DFT results

We ran PET-MAD-S 1.6+D3(BJ) (machine-learned potential) on Sn3Pb2Si3 [P3m1] and found that its unit cell volume is 243.0 Å³ and its number of formula units Z is 1.
When half-Heusler TaFeSb is calculated with MACE-MPA-0 (machine-learned potential), the unit cell volume (12 atoms) is 206.0 Å³.
We ran MACE-MPA-0 (machine-learned potential) on WMoGe2Si2 [P4/mmm] and found that its unit cell volume is 87.22 Å³ and its number of formula units Z is 1.
We ran DFT-PBE on Tm2Co7B3 [P6/mmm] and found that its unit cell volume (24 atoms) is 273.8 Å³ and its volume per atom is 11.41 Å³.
We ran DFT (LDA) on PdCu3 [I4/mmm] and found that its unit cell volume is 94.77 Å³, its number of formula units Z is 2 and its volume per atom is 11.85 Å³.
When Hg2SSe [P-4m2] is calculated with hybrid DFT (HSE06), the unit cell volume is 221.4 Å³ and the number of formula units Z is 2.
We ran DFT (r2SCAN) on Pd2Sn [P63/mmc] and found that its unit cell volume is 100.6 Å³ and its number of formula units Z is 2.
We ran PET-MAD-S 1.6 (machine-learned potential) on CuTi4Al5 [P4/mmm] and found that its unit cell volume (Z = 1) is 154.0 Å³.
We ran PET-OMAD-S (machine-learned potential) on Ba6SrCa2Zn3 [Cmm2] and found that its unit cell volume is 971.0 Å³, its number of atoms in the cell is 24 and its volume per atom is 40.46 Å³.
When BaSrZnWO6 [F-43m] is calculated with MACE-MPA-0 (machine-learned potential), the unit cell volume is 543.3 Å³ and the number of formula units Z is 4.
We ran MACE-MPA-0 (machine-learned potential) on CO2 [I-4m2] and found that its unit cell volume (Z = 8) is 198.9 Å³ and its volume per atom is 8.286 Å³.
We ran DFT (r2SCAN) on TiNi4Cd3 [I4/mmm] and found that its unit cell volume (Z = 2) is 229.1 Å³.
We ran hybrid DFT (HSE06) on Fe2VO5 [C2/c] and found that its unit cell volume is 390.4 Å³, its number of atoms in the cell is 32 and its volume per atom is 12.20 Å³.
We ran DFT-PBEsol on Mg3CdHf4Au6 [Pm] and found that its unit cell volume is 275.5 Å³ and its number of formula units Z is 1.
We ran HISS on Cd4Zn3S5Te2 [R3m] and found that its unit cell volume (hexagonal axes) is 1054 Å³ and its number of formula units Z is 3.
We ran r²SCAN+rVV10 on K2GeO3 [Cmc21] and found that its unit cell volume (24 atoms) is 426.7 Å³.
We ran DFT (r2SCAN) on HfZrNb2Si2 [I4mm] and found that its unit cell volume is 214.8 Å³ and its number of formula units Z is 2.
When Hf4AuAgAl6 [C2/m] is calculated with DFT-PBEsol, the unit cell volume (24 atoms) is 409.4 Å³ and the volume per atom is 17.06 Å³.
We ran DFT (LDA) on Sb2Ga3N3As2 [R3m] and found that its unit cell volume (hexagonal axes) is 488.6 Å³ and its number of formula units Z is 3.
When HfAlC [Pmma] is calculated with DFT-PBEsol, the unit cell volume is 1055 Å³, the number of formula units Z is 26 and the volume per atom is 13.52 Å³.
When MgCuP [Pnma] is calculated with DFT (LDA), the unit cell volume (12 atoms) is 170.1 Å³ and the volume per atom is 14.18 Å³.
We ran MS-B86bl on Ru2Si [Fm-3m] and found that its unit cell volume (Z = 4) is 174.5 Å³.
When TiV2Au5 [Ibam] is calculated with DFT-PBE, the unit cell volume is 540.2 Å³ and the number of formula units Z is 4.
When IrSn4 [Ccce] is calculated with DFT-PBEsol, the unit cell volume (20 atoms) is 452.4 Å³.
We ran DFT (r2SCAN) on BaRu2S2 [I4/mmm] and found that its unit cell volume is 192.9 Å³ and its number of atoms in the cell is 10.
We ran DFT-PBEsol on CdSiCS [P3m1] and found that its unit cell volume (Z = 1) is 61.64 Å³.
When KMgSbBr2Cl4 [C2] is calculated with OFR2, the unit cell volume (18 atoms) is 534.1 Å³.
When Co3Mn7O16 [Pm] is calculated with r²SCAN+U, the unit cell volume (26 atoms) is 264.4 Å³.
When Nb2WRuO8 [Cmmm] is calculated with r²SCAN+rVV10, the unit cell volume is 270.5 Å³ and the number of atoms in the cell is 24.
When Ta5Te2 [I4/mmm] is calculated with DFT (LDA), the unit cell volume (Z = 2) is 281.6 Å³ and the volume per atom is 20.12 Å³.
When PbCdSe2 [P3m1] is calculated with DFT (LDA), the unit cell volume (4 atoms) is 125.6 Å³.
When C6H8N2O2 [P21/c] is calculated with r²SCAN+D3(BJ)-ATM, the unit cell volume is 306.6 Å³ and the number of formula units Z is 2.